TaNi₁₂Si₃ [Im3̄m, cubic], temperature: 1600 by PET-MAD, by classical dynamics => linear thermal expansivity α averaged over 300–1600 K in MD with a foundation potential 15.5 ppm/K